Simulation summary

| compound | symmetry | functional | result |
|---|---|---|---|
| S2Sb | C2/m, #12 | PET-MAD-S 1.6+D3(BJ) (machine-learned potential) | unit cell volume (Z = 4) 297.9 Å³; volume per atom 24.83 Å³ |
| BiFeNi2O6 | R3, #146 | r²SCAN+U | unit cell volume (hexagonal axes) 329.4 Å³; number of atoms in the cell 30 |
| CdZn4Se3Te2 | Cm | PBEsol | unit cell volume 510.1 Å³; number of formula units Z 2 |
| CdHgSeTe | R3m, #160 | PBEsol | cell volume (hexagonal axes) 375.2 Å³; number of formula units Z 3 |
| Ca4MgIn3 | R-3m | PBEsol | conventional cell volume (hexagonal axes) 665.8 Å³; number of atoms in the cell 24 |
| ordered Si0.5Ge0.25Sn0.25 | P3m1, #156 | PET-OMat-S (machine-learned potential) | unit cell volume (4 atoms) 98.89 Å³; volume per atom 24.72 Å³ |
| Ag4BiSn | F-43m, #216 | WC | unit cell volume 492.2 Å³; number of formula units Z 4; volume per atom 20.51 Å³ |
| C6N12O16 | P21/c | rVV10 | conventional cell volume 791.0 Å³; number of formula units Z 2; volume per atom 11.63 Å³ |
| As2Ga2Zn | Cmmm, #65 | r2SCAN | unit-cell volume (Z = 2) 189.9 Å³; volume per atom 18.99 Å³ |
| AlCHf2 | R3m, #160 | r2SCAN | cell volume V (hexagonal axes, 12 atoms) 198.7 Å³ |
| Sr2CN2ClBr | Cm | HSE06 | cell volume 313.0 Å³; number of atoms in the cell 14; volume per atom 22.36 Å³ |
| Ge8IrPd4Pt | P-1, #2 | PBEsol | unit-cell volume (14 atoms) 232.3 Å³; volume per atom 16.59 Å³ |
| scandium niobate | Pc, #7 | SevenNet-l3i5 (machine-learned potential) | unit cell volume 137.9 Å³; number of atoms in the cell 12 |
| PbGe | F-43m | RPBE | unit cell volume 278.1 Å³; number of formula units Z 4 |
| F2Na | I4/mmm, #139 | r²SCAN+rVV10 | volume of the unit cell 155.5 Å³; number of formula units Z 4; volume per atom 12.96 Å³ |
| BMn3 | I-42m, #121 | r2SCAN | unit cell volume (Z = 8) 291.2 Å³ |